1. Rb2KScH6 (space group No. 225): r²SCAN shifted to the HSE06 gap refractive index at long wavelengths 1.66, electronic permittivity 2.75, refractive index at 589 nm 1.70, Abbe number 20, onset of direct absorption at 1 per μm 4.28 eV, calculated onset above band gap 0.00 eV
2. AlGeTe (space group R-3m): r²SCAN+rVV10 layer thickness between outermost nuclei 8.25 Å, layer strain when freed 0.0 %, layer spacing in the crystal 11.84 Å, shortest contact between layers 4.29 Å
3. NdRu2Si2 (space group No. 139): r2SCAN meta-GGA bulk modulus 142 GPa
4. Ti2GaC (space group No. 160): DFT (PBEsol) lowest optical phonon at the zone centre (negative if imaginary) 117.2 cm⁻¹, resistivity from phonons at 300 K (in the basal plane) 10.10 μΩ cm, resistivity from phonons at 300 K (along c) 85.27 μΩ cm, electron-phonon coupling constant λ 0.171, electrons' mean free path at 300 K 12.97 nm
5. GdAl4 (space group Imma), (001) surface: r2SCAN meta-GGA surface energy 1.26 J/m²
6. alpha-Gd2NCl3: r2SCAN meta-GGA elastic constant (C11) 106 GPa, elastic constant (C12) 45.5 GPa, elastic constant (C13) 39.2 GPa, elastic constant (C22) 109 GPa, elastic constant (C23) 26.5 GPa, elastic constant (C33) 133 GPa
7. Cu2GaAlO4 (space group No. 164), free carriers (electrons): HSE06 with spin–orbit coupling Seebeck coefficient at 600 K (doping 1e+18 per cm³) -509 μV/K, Seebeck coefficient at 600 K (doping 1e+19 per cm³) -313 μV/K, Seebeck coefficient at 600 K (doping 1e+20 per cm³) -135 μV/K
8. ScCuSi (space group P-62m): r2SCAN meta-GGA formation energy -0.70 eV per atom